{"formula": "Cs2SeSO5", "sg": "P1", "xc": "DFT (LDA)", "unit cell volume (Z = 1) [Å³]": 199.0, "volume per atom [Å³]": 22.11}
{"formula": "TaRuRh₂", "sg": "P4/mmm, tetragonal", "xc": "DFT-HSE06", "unit cell volume (Z = 1) [Å³]": 57.03}
{"formula": "BiAs₅Sb₂Se₄Te₈", "sg": "Pm, monoclinic", "xc": "r²SCAN+D3(BJ)", "volume of the conventional unit cell (Z = 1) [Å³]": 571.6}
{"formula": "Zr₆Pb₂O", "sg": "P3̄m1, trigonal", "xc": "PET-MAD-S 1.6 (machine-learned potential)", "unit-cell volume (9 atoms) [Å³]": 184.7}
{"formula": "Y₅P₄", "sg": "I4/m, tetragonal", "xc": "DFT-r2SCAN", "cell volume (Z = 2) [Å³]": 447.1, "volume per atom [Å³]": 24.84}
{"formula": "Ti₄Ga₂S", "sg": "C2/m, monoclinic", "xc": "DFT-PBEsol", "volume of the unit cell [Å³]": 219.7, "number of atoms in the cell": 14}
{"formula": "MgNi₅P", "sg": "P4/mmm, tetragonal", "xc": "DFT-r2SCAN", "volume of the conventional unit cell [Å³]": 81.48, "number of formula units Z": 1, "volume per atom [Å³]": 11.64}
{"formula": "LaCu", "sg": "R3̄m, rhombohedral", "xc": "vdW-DF2", "volume of the conventional unit cell (hexagonal axes, Z = 6) [Å³]": 340.3}
{"formula": "wurtzite ZnSe", "xc": "PBEsol+U", "cell volume V (Z = 2) [Å³]": 90.07, "volume per atom [Å³]": 22.52}
{"formula": "Sr₄Ga₃GeN₂", "sg": "Pm, monoclinic", "xc": "r²SCAN+rVV10", "unit-cell volume [Å³]": 233.6, "number of formula units Z": 1, "volume per atom [Å³]": 23.36}
{"formula": "PtNi₃SiGe₃", "sg": "Pm, monoclinic", "xc": "PET-OMat-S (machine-learned potential)", "unit cell volume [Å³]": 113.0, "number of atoms in the cell": 8}
{"formula": "SiO₂", "sg": "Ima2, orthorhombic", "xc": "non-SCC DFTB (tight binding)", "cell volume (Z = 8) [Å³]": 402.5}
{"formula": "LaAg2Pb2", "sg": "I4/mmm", "xc": "DFT-PBEsol", "volume of the conventional unit cell (10 atoms) [Å³]": 255.7, "volume per atom [Å³]": 25.57}
{"formula": "K₃MnO₄", "sg": "P2₁3, cubic", "xc": "r²SCAN+U", "unit cell volume [Å³]": 553.0, "number of atoms in the cell": 32, "volume per atom [Å³]": 17.28}
{"formula": "Rb₂ScInO₄", "sg": "Pmma, orthorhombic", "xc": "DFT-r2SCAN", "unit-cell volume (16 atoms) [Å³]": 241.3}
{"formula": "MgGa₃", "sg": "I4/mmm, tetragonal", "xc": "DFT-HSE06", "unit cell volume [Å³]": 147.1, "number of formula units Z": 2}
{"formula": "Hf₂TaC₂N", "sg": "I4mm, tetragonal", "xc": "DFT-PBEsol", "unit-cell volume [Å³]": 138.1, "number of formula units Z": 2, "volume per atom [Å³]": 11.51}
{"formula": "CrMnB₈", "sg": "C2/m, monoclinic", "xc": "DFT-PBE", "unit-cell volume (20 atoms) [Å³]": 147.5}
{"formula": "InGaSb₂", "sg": "P3m1, trigonal", "xc": "vdW-DF", "unit cell volume [Å³]": 142.7, "number of formula units Z": 1}
{"formula": "Ni₂Sn₂Sb", "sg": "P2₁/m, monoclinic", "xc": "DFT-r2SCAN", "cell volume V [Å³]": 188.2, "number of formula units Z": 2}
{"formula": "ScCo₂Pb", "sg": "Fm3̄m, cubic", "xc": "SevenNet-l3i5 (machine-learned potential)", "conventional cell volume [Å³]": 254.3, "number of atoms in the cell": 16, "volume per atom [Å³]": 15.90}
{"formula": "Ga₅Al₃N₈", "sg": "P3m1, trigonal", "xc": "r²SCAN+SOC", "unit cell volume [Å³]": 176.2, "number of formula units Z": 1}
{"formula": "Mo₅Ge₃", "sg": "P6₃/mcm, hexagonal", "xc": "DFT-r2SCAN", "unit cell volume (16 atoms) [Å³]": 243.8}
{"formula": "Y₄GeBiSe₂", "sg": "Cmmm, orthorhombic", "xc": "PET-OMAD-S (machine-learned potential)", "volume of the unit cell [Å³]": 404.5, "number of formula units Z": 2}